1. In$_2$BP$_3$O$_{12}$ in P6$_3$/m: r²SCAN Frohlich constant for electrons 2.33, polaron binding energy for electrons 164 meV, electron polaron effective mass 0.90 m_e, hole Fröhlich parameter α$_h$ 7.53, effective LO phonon energy ħω_LO 68 meV
2. Bi$_3$O$_4$Cl in C2/c: r²SCAN Frohlich constant for electrons 1.99, polaron binding energy for electrons 75 meV, electron polaron effective mass 0.54 m_e, hole Fröhlich parameter α$_h$ 8.45, effective LO phonon energy ħω_LO 37 meV